Computed values

Ge5Te4Se (I4/mmm)
functional: r2SCAN+rVV10
unit cell volume (20 atoms): 507.2 Å³
volume per atom: 25.36 Å³

Cd3SiO4F2 (Pnma)
functional: HSE06
unit cell volume (40 atoms): 552.0 Å³

Ga2AlP3 (P3m1)
functional: r2SCAN
cell volume V (Z = 1): 121.9 Å³

HfSnGe2O7 (C2)
functional: r2SCAN
volume of the unit cell: 297.9 Å³
number of formula units Z: 2

La3CSb (P4/mbm)
functional: r2SCAN
unit cell volume: 279.4 Å³
number of atoms in the cell: 10
volume per atom: 27.94 Å³

cesium hexafluorostannate (Fm-3m)
functional: r2SCAN
unit cell volume: 758.4 Å³
number of atoms in the cell: 36

Al2PAs (Cm)
functional: PET-OMat-S (machine-learned potential)
cell volume (24 atoms): 531.7 Å³

Fe2Zn3SiS8 (Aem2)
functional: r2SCAN
unit cell volume: 1157 Å³
number of atoms in the cell: 56

TiNbSr2O6 (P4/mmm)
functional: LDA
unit cell volume (Z = 1): 121.4 Å³
volume per atom: 12.14 Å³

IrRh2Mg3 (Cmmm)
functional: r2SCAN+rVV10
conventional cell volume: 175.3 Å³
number of formula units Z: 2

InSn3Ni4 (Cm)
functional: SG4
unit cell volume: 268.9 Å³
number of atoms in the cell: 16

In2Zr2Sc4ON (I4/mmm)
functional: PBEsol
cell volume: 345.5 Å³
number of formula units Z: 2

AlCo6P4 (P-6m2)
functional: vdW-DF3-opt2
unit cell volume (11 atoms): 122.1 Å³

Ga6P3As2Sb (Cm)
functional: GFN1-xTB (tight binding)
unit cell volume: 574.0 Å³
number of formula units Z: 2

Y3Fe7Ga2 (R-3m)
functional: r2SCAN
unit-cell volume (hexagonal axes): 583.6 Å³
number of atoms in the cell: 36

hafnium silicon telluride (P4/nmm)
functional: r2SCAN+rVV10
cell volume: 132.9 Å³
number of atoms in the cell: 6

Al3InP2Sb2 (Cm)
functional: r2SCAN
unit cell volume (16 atoms): 413.5 Å³

KRb2SbCl6 (P21/c)
functional: r2SCAN+rVV10
conventional cell volume (20 atoms): 637.8 Å³

Ir2B3 (P63/mmc)
functional: PET-OMAD-S (machine-learned potential)
unit-cell volume (Z = 2): 99.29 Å³

stannite-type CFTSe
functional: r2SCAN
unit cell volume: 367.8 Å³
number of atoms in the cell: 16

NiPtFeMn (Pmmm)
functional: PBEsol
cell volume V: 49.32 Å³
number of formula units Z: 1

Mn2NiIn (F-43m)
functional: r2SCAN
volume of the conventional unit cell: 238.2 Å³
number of formula units Z: 4

anti-ThCr2Si2-type BiLa2O2
functional: SevenNet-l3i5 (machine-learned potential)
unit cell volume (10 atoms): 239.0 Å³
volume per atom: 23.90 Å³

Hg3Ge3Si5O17 (P1)
functional: r2SCAN
volume of the conventional unit cell (Z = 1): 492.5 Å³